Calculated properties

r²SCAN run on La₃Cu₃As₄ (No. 220) finished: mean electron mass = 0.40 m_e
DFT-LDA run on ordered Hg₀.₂₅Mg₀.₇₅Te₀.₇₅Se₀.₂₅ (No. 6) finished: mean electron mass = 0.10 m_e
r²SCAN+U run on Li₃Ni₂CoO₆ (No. 12) finished: mean electron mass = 3.20 m_e
GGA-PBEsol run on La6Mn2InGaS14 (P3) (remark: not the ground state; doubtful: the gap is so narrow that the bands may be inverted) finished: mean electron mass = 1.52 m_e
DFT-LDA run on ordered K₂CuAs₀.₅Sb₀.₅ (No. 38), -3% strain along the [100] axis, no transverse cell relaxation finished: mean electron mass = 0.26 m_e
r²SCAN run on iridium diselenide (No. 62) finished: mean electron mass = 0.94 m_e
r²SCAN+rVV10 run on Na₂Y₂NpSe₆ (No. 12) finished: mean electron mass = 4.70 m_e
HSE06 with spin-orbit coupling where it matters, over all directions run on β-arsenic tritelluride (No. 166) finished: mean electron mass = 0.10 m_e; vs measured: As2Te3 (C2/m): electron mass = 0.36 m_e (300 K)
r²SCAN+D3(BJ) run on copper(I) dicyanamide (No. 63), +2% strain along the [001] axis, no transverse cell relaxation (remark: doubtful: it relaxed to a cell whose proportions differ from the given one's by over 8%) finished: mean electron mass = 0.37 m_e
r²SCAN run on LaMoO4Cl (C2/m) finished: mean electron mass = 1.70 m_e
r²SCAN+rVV10 run on K₂SrBr₄ (No. 55) finished: mean electron mass = 0.40 m_e
HSE run on BaSrPb (No. 216) finished: mean electron mass = 0.13 m_e
r²SCAN+rVV10 run on C₈H₁₅ClN₂O (No. 2) finished: mean electron mass = 6.30 m_e
r²SCAN+U run on Li₄HfVO₆ (No. 5) finished: mean electron mass = 11.00 m_e
r²SCAN run on Rb₂SiTe₃O₁₂ (No. 166) finished: mean electron mass = 0.34 m_e
WC run on MgGa₄O₇ (No. 15) finished: mean electron mass = 0.30 m_e
r²SCAN run on Ce3As2N2 (C2/m) finished: mean electron mass = 12.00 m_e
r²SCAN run on LaTeF (P63/mmc) finished: mean electron mass = 0.34 m_e
DFT-LDA run on LiMgAgTe₂ (No. 119) finished: mean electron mass = 0.13 m_e
r²SCAN+rVV10 run on C₁₁H₁₅BF₂ (No. 2) finished: mean electron mass = 3.70 m_e
GGA-PBEsol run on BaSr₂Ca₃O₆ (No. 5) finished: mean electron mass = 0.44 m_e
r²SCAN+rVV10 run on CdSb2S3Br2 (C2/m) finished: mean electron mass = 0.41 m_e
r²SCAN+rVV10 run on K₂LiLuCl₆ (No. 225) finished: mean electron mass = 1.60 m_e
HSE12+SOC run on HgPF₆Br (No. 1), freestanding sheet, 1L nanosheet finished: mean electron mass = 0.46 m_e
r²SCAN run on TlCdSbCl₆ (No. 149) finished: mean electron mass = 1.18 m_e
r²SCAN+D3(BJ) run on ordered Sb₂Se₁.₂₅S₀.₂₅Te₁.₅ (No. 8), +1.5% axial strain in the [100] direction finished: mean electron mass = 0.18 m_e
r²SCAN+U+rVV10 run on Tl₃FeCl₅ (No. 97) finished: mean electron mass = 16.00 m_e
r²SCAN+U run on BaNiF₅ (No. 19) finished: mean electron mass = 27.00 m_e
r²SCAN run on Ga₄BSb₅ (No. 82) (remark: doubtful) finished: mean electron mass = 0.04 m_e
r²SCAN+rVV10 run on Gd₃Au₃Bi₄ (No. 220) finished: mean electron mass = 0.23 m_e
r²SCAN run on SrCuTeF (P4/nmm) finished: mean electron mass = 0.35 m_e
r²SCAN+rVV10 run on RbAgZrSe₂S (No. 11) finished: mean electron mass = 0.78 m_e